Q: What does HSE06 with spin-orbit coupling give for Sc3SbTe2 in R-3m, rhombohedral?
A: The narrowing of HSE06's band gap by spin-orbit coupling is 0.00 eV.